Computed values

1. PbReF6 (lead rhenium fluoride) (R-3m): SevenNet-0 (machine-learned potential) cell volume (hexagonal axes) 351.5 Å³, number of formula units Z 3, volume per atom 14.64 Å³
2. Ni2Pd6B (nickel palladium boride) (Fm-3m): DFT-r2SCAN cell volume (36 atoms) 494.6 Å³, volume per atom 13.74 Å³